{"compound": "hexagonal Pd2Ge", "space_group": "#189", "method": "GGA-PBEsol", "cell volume V (9 atoms) [Å³]": 132.8}
{"compound": "TiSiN2O", "space_group": "#8", "method": "SevenNet-0 (machine-learned potential)", "cell volume V (20 atoms) [Å³]": 268.3}
{"compound": "Rb2Te3", "space_group": "#36", "method": "r²SCAN+rVV10", "cell volume V [Å³]": 811.0, "number of formula units Z": 4}
{"compound": "SrErMn4O7", "space_group": "Cmc21", "method": "PBE+U", "cell volume V [Å³]": 774.3, "number of atoms in the cell": 52}
{"compound": "TaNSe", "space_group": "P21/c", "method": "GGA-PBEsol", "cell volume V [Å³]": 172.2, "number of atoms in the cell": 12}
{"compound": "Tl4SnSe3S", "space_group": "Cc", "method": "r²SCAN+rVV10", "cell volume V [Å³]": 1076, "number of formula units Z": 4, "volume per atom [Å³]": 29.90}
{"compound": "Cu3PS4", "space_group": "#186", "method": "r²SCAN+rVV10", "cell volume V (32 atoms) [Å³]": 542.4, "volume per atom [Å³]": 16.95}
{"compound": "pyrargyrite Ag3SbS3", "space_group": "#161", "method": "PET-OMat-S+D3(BJ) (machine-learned potential)", "cell volume V (hexagonal axes) [Å³]": 893.4, "number of formula units Z": 6}
{"compound": "Sr2TiNbO6", "space_group": "#87", "method": "SevenNet-0 (machine-learned potential)", "cell volume V (20 atoms) [Å³]": 258.1}
{"compound": "ZrTaCu2", "space_group": "P-6m2", "method": "r²SCAN+SOC", "cell volume V (Z = 1) [Å³]": 64.62}
{"compound": "rhombohedral graphite (C)", "space_group": "R-3m", "method": "vdW-DF3-opt1", "cell volume V (hexagonal axes) [Å³]": 51.65, "number of atoms in the cell": 6, "volume per atom [Å³]": 8.609}
{"compound": "Zn2SnSiAs4", "space_group": "#82", "method": "PET-OMAD-S (machine-learned potential)", "cell volume V (16 atoms) [Å³]": 370.9}
{"compound": "MgZn3Hg2S2Se4", "space_group": "#8", "method": "r²SCAN", "cell volume V (Z = 2) [Å³]": 582.2, "volume per atom [Å³]": 24.26}
{"compound": "V8O", "space_group": "#136", "method": "HSE", "cell volume V [Å³]": 226.6, "number of atoms in the cell": 18, "volume per atom [Å³]": 12.59}
{"compound": "Hf2Te", "space_group": "#12", "method": "GGA-PBEsol", "cell volume V [Å³]": 1515, "number of atoms in the cell": 60}
{"compound": "Sc2Zn5Pb", "space_group": "#38", "method": "r²SCAN", "cell volume V [Å³]": 289.4, "number of atoms in the cell": 16, "volume per atom [Å³]": 18.08}
{"compound": "Fe", "space_group": "#225", "method": "optB88-vdW", "remark": "doubtful", "cell volume V (4 atoms) [Å³]": 40.96, "volume per atom [Å³]": 10.24}
{"compound": "Rh3Pt8Cu2", "space_group": "#2", "method": "r²SCAN", "cell volume V (Z = 1) [Å³]": 187.6}
{"compound": "Ca2CdSbBi", "space_group": "#36", "method": "r²SCAN", "cell volume V (Z = 4) [Å³]": 610.3}
{"compound": "TiNbMoSi5", "space_group": "#123", "method": "GGA-PBEsol", "cell volume V [Å³]": 114.1, "number of formula units Z": 1}
{"compound": "ZnInAsTe", "space_group": "#160", "method": "r²SCAN+rVV10", "cell volume V (hexagonal axes, 12 atoms) [Å³]": 338.9}
{"compound": "L12 PdCo3", "method": "GGA-PBEsol", "cell volume V (4 atoms) [Å³]": 46.29}
{"compound": "Li3SmTb2Te6", "space_group": "#12", "method": "r²SCAN+rVV10", "cell volume V [Å³]": 690.7, "number of formula units Z": 2, "volume per atom [Å³]": 28.78}
{"compound": "CaAgCl6", "space_group": "#166", "method": "SevenNet-0 (machine-learned potential)", "cell volume V (hexagonal axes, 24 atoms) [Å³]": 706.5}
{"compound": "VNbCB", "space_group": "#160", "method": "GGA-PBEsol", "cell volume V (hexagonal axes, Z = 3) [Å³]": 124.0}
{"compound": "Ca2Pt2Cu", "space_group": "#15", "method": "r²SCAN", "cell volume V (Z = 4) [Å³]": 407.2}
{"compound": "AgCu2AuSn2", "space_group": "#63", "method": "PET-OMat-S (machine-learned potential)", "cell volume V (24 atoms) [Å³]": 449.7}
{"compound": "TiGa2Al3", "space_group": "#115", "method": "HSE", "cell volume V [Å³]": 100.7, "number of formula units Z": 1}
{"compound": "HgS", "space_group": "#119", "method": "LDA", "cell volume V (4 atoms) [Å³]": 98.75}
{"compound": "Zr2Pt2SnSi", "space_group": "#160", "method": "MACE-MPA-0 (machine-learned potential)", "cell volume V (hexagonal axes) [Å³]": 369.5, "number of formula units Z": 3}
{"compound": "BaPdCuSn2", "space_group": "#129", "method": "r²SCAN", "cell volume V [Å³]": 240.4, "number of atoms in the cell": 10}
{"compound": "La6Sb2TeS3", "space_group": "#12", "method": "r²SCAN+rVV10", "cell volume V (24 atoms) [Å³]": 710.9, "volume per atom [Å³]": 29.62}